First-principles data

1. Pd5MgTe (P4/mmm, No. 123): DFT-r2SCAN second-largest principal plasma energy ħω_p as a fraction of the largest 0.74, solar absorptivity of a planar surface 35 %, light transmittance τ_v of a layer of thickness 10 nm under daylight illumination 22 %, LSPR quality factor −ε′/ε″ (λ = 633 nm) 0.52, reflectance (633 nm) 66 %, reflectivity difference ΔR between polarisations at λ = 633 nm 5 points
2. CuGeSbSe (R3m, No. 160): DFT-r2SCAN density 5.72 g cm⁻³, ΔE vs. competing phases 28 meV atom⁻¹, cohesive energy per atom 3.34 eV/atom, DOS(E_F) 0.09 per eV per atom
3. MoFr2Br6 (Fm-3m, No. 225): r²SCAN+U+rVV10 volume 34.9 Å3/atom
4. TcRbBr5 (C2/c, No. 15): r²SCAN+rVV10 shifted to the HSE06 gap theoretical absorption onset energy minus bandgap 0.38 eV, absorption threshold for vertical transitions at α = 10 μm⁻¹ 2.22 eV, direct optical absorption coefficient α at λ = 589 nm 5.6 per μm, ideal PCE at 0.5 μm absorber thickness (direct transitions only) 24.2 %
5. Nb4NiSe8 (P6_3/mmc, No. 194): DFT-r2SCAN minimum Ni–Se interatomic distance 2.53 Å, minimum Nb–Se interatomic distance 2.57 Å
6. Pt2NiTa (I4/mmm, No. 139), neutral vacant Ni site: DFT-r2SCAN vacancy-induced change in total magnetic moment 0.00 μ_B
7. AgLa2FrS4 (Cmcm, No. 63): r²SCAN+rVV10 number of electrons in occupied 4d states per Ag atom 9.8, Ag 4d-band center vs. VBM (occupied states) -3.44 eV, number of electrons in occupied 5d states per La atom 1.7, number of electrons in occupied 4f states per La atom 0.2, La 4f-band center vs. VBM (occupied states) -1.34 eV, number of electrons in occupied 3p states per S atom 4.9
8. IrSc3O7 (C222_1, No. 20): DFT-r2SCAN (remark: elastically unstable) elastic constant C11 232 GPa, elastic constant C12 81.3 GPa, elastic constant C13 137 GPa, elastic constant C22 342 GPa, elastic constant C23 117 GPa, elastic constant C33 340 GPa
9. Ta2Si/3C-SiC(110) contact: r²SCAN with HSE06 band edges (remark: this method failed its lab check) Schottky barrier to the conduction band 0.54 eV, Schottky barrier to the valence band 1.68 eV
10. CoK4O4 (P4_2/nmc, No. 137): r²SCAN+U vibrational free energy at 50 K 44 meV atom⁻¹, vibrational free energy at 100 K 41 meV atom⁻¹, vibrational free energy at 200 K 25 meV atom⁻¹, vibrational free energy at 298 K -1 meV atom⁻¹, vibrational free energy at 600 K -119 meV atom⁻¹, vibrational free energy at 1000 K -334 meV atom⁻¹
11. powellite (MoCaO4), -0.8% biaxial strain in the (100) plane: DFT-HSE06 c 11.37 Å, density 4.251 g cm⁻³, mean distance to the closest neighbouring atom 1.877 Å, shortest Ca nearest-neighbour distance 2.443 Å, distance from calcium to the furthest atom in its first coordination sphere 2.487 Å, perpendicular strain ε_⊥ along the (100) normal 0.641 %; vs observed: unstrained MoCaO4 (I41/a): a = 5.23, c = 11.44 Å, density = 4.35 g/cm³
12. FeBi2Ra3O9 (P-3m1, No. 164): DFT-HSE06 magnitude of the largest Fe magnetic moment within atomic spheres 3.98 μ_B
13. Mn2HgK3Cl9 (P-3m1, No. 164): r²SCAN+U+rVV10 largest magnetic moment from the spin density integrated over an atomic sphere 4.42 μ_B
14. Al2NiY (Cmcm, No. 63): DFT-r2SCAN Y 4d PDOS at E_F (states/eV/Y atom) 0.60, Ni 3d PDOS at E_F (states/eV/Ni atom) 0.25, Al 3p PDOS at E_F (states/eV/Al atom) 0.26
15. C4H4N2 (Pna2_1, No. 33): r²SCAN+rVV10 hull distance 246 meV atom⁻¹, cohesive energy per atom 4.94 eV/atom, density 1.40 g cm⁻³
16. RhGeTe (Pbca, No. 61), I dopant on a Te site: r²SCAN with HSE06 band edges (remark: further charges may be stable) (+/0) charge transition level above the VBM 0.65 eV, (+/0) charge transition level below the CBM 0.01 eV
17. Rb2K2SSe (P4mm, No. 99): PET-OMat-S (machine-learned potential) lowest zone-center optical phonon frequency (negative if imaginary) -36.04 cm-1
18. Tl3LaBr6 (P21/c): r²SCAN+rVV10 number of electrons in occupied 6s states per Tl atom 2.0, Tl 6s-band center vs. VBM (occupied states) -3.27 eV, number of electrons in occupied 6p states per Tl atom 0.8, number of electrons in occupied 5d states per La atom 1.6, number of electrons in occupied 4f states per La atom 0.2, La 4f-band center vs. VBM (occupied states) -1.08 eV
19. Sn3Ba (R-3m, No. 166): DFT-r2SCAN Ba 5d PDOS at E_F (states/eV/Ba atom) 0.45, Sn 5s PDOS at E_F (states/eV/Sn atom) 0.059, Sn 5p PDOS at E_F (states/eV/Sn atom) 0.43
20. Ba2TiPbO6 (Amm2): DFT-r2SCAN volume 14.6 Å3/atom
21. CoCrYSi2 (102) surface (P4/nmm, No. 129): DFT-r2SCAN surface energy σ 1.86 J m⁻²
22. Pt6NiV2 (Fmmm, No. 69): DFT-r2SCAN ΔE_f -0.47 eV/atom
23. titanite-type AlCaSiO4F: DFT-r2SCAN band gap pressure coefficient 55.7 meV/GPa, theoretical band gap volume deformation potential -7.49 eV, theoretical direct band gap deformation potential ∂E_g,dir/∂ln V -7.49 eV, bulk modulus (K) 134 GPa
24. Zr3SiP (Cmcm, No. 63): DFT (LDA) electronic density of states near the Fermi level (within about 0.2 eV) 0.688 states/eV per atom
25. MoV2SiO6 (P1, No. 1): r²SCAN+U elastic constant C45 -0.4 GPa, elastic constant C46 -31.8 GPa, elastic constant C56 15.8 GPa
26. InBi3Se6 (R3m, No. 160): r²SCAN with spin–orbit coupling (remark: The undoped crystal's own electrons and holes change the coefficient by 10 μV/K or more up to 10¹⁸ per cm³ at 300 K, up to 10¹⁹ at 600 K and up to 10²⁰ at 900 K, and the second set's often at heavier doping and lower temperature too. Those values, of which some even have their sign reversed, hang on the gap, and on giving electrons and holes the same relaxation time. r2SCAN usually makes a gap too narrow. HSE06 gives these bands a gap of 0.29 eV) undoped electrical conductivity over relaxation time at room temperature 0.016 ×10¹⁸ per Ω m s, undoped electrical conductivity over relaxation time at 600 K 0.29 ×10¹⁸ per Ω m s, undoped electrical conductivity over relaxation time at 900 K 0.99 ×10¹⁸ per Ω m s
27. Zn9Rh2Ca3 (Immm, No. 71): DFT-r2SCAN elastic constant C11 132 GPa, elastic constant C12 43.5 GPa, elastic constant C13 70.5 GPa, elastic constant C22 102 GPa, elastic constant C23 45.7 GPa, elastic constant C33 92.3 GPa
28. Cd2SrF6 (P-31m, No. 162): DFT-r2SCAN ΔE_f -3.00 eV/atom
29. C15H15MnN4O5 (P-1, No. 2): r²SCAN+rVV10 hole effective mass at 14° from [101] 30 m₀, hole effective mass at 18° from [011] 42 m₀
30. AgMg4Ba (Pmma, No. 51): DFT-r2SCAN net magnetic moment μ 0.00 μ_B/atom
31. HgMg3Te4 (P-43m, No. 215), Li dopant on a Mg site: r²SCAN+rVV10 with HSE06 band edges zero-phonon line for electron capture in charge state 0 1.61 eV, relaxation energy E_rel (electron capture, initial charge 0) 0.46 eV, average vibrational quantum for electron capture by a centre of charge 0 22 meV, lower bound on the HR factor for electron capture at charge 0 20.9, classical nonradiative multiphonon (NMP) barrier for electron capture in charge state 0 0.71 eV, peak emission energy E_em for electron capture at charge 0 (if radiative) 1.15 eV
32. YO2 (P-1, No. 2): DFT-r2SCAN effective DOS N_v (T = 300 K) 7.6e+19 cm^-3, E(VB) − E(VB−1) in the spin channel of the valence-band maximum 0.23 eV, absolute VBM↑–VBM↓ separation 0.15 eV